{"compound": "Ir₂Si(010) deposited on hexagonal MoS₂(0001)", "method": "r2SCAN+rVV10", "shortest interatomic distance across the interface [angstrom]": 2.27, "interface dipole Δ [eV]": 0.27}